DFT results

## AgSn3Se4 in I4/mmm
r2SCAN+rVV10 results
energy above hull: 40 meV/atom
cohesive energy: 3.42 eV/atom
states at Fermi level: 0.35 per eV per atom
unenhanced Sommerfeld coefficient: 6.64 mJ/(mol K²)
density: 6.55 g/cm³
formation energy with spin-orbit coupling: -0.369 eV/atom

## Ca4Sn5Ge2 in P2/m
r2SCAN results
energy above hull: 72 meV/atom
cohesive energy: 3.46 eV/atom
states at Fermi level: 0.36 per eV per atom
unenhanced Sommerfeld coefficient: 9.3 mJ/(mol K²)
density: 4.99 g/cm³
formation energy with spin-orbit coupling: -0.518 eV/atom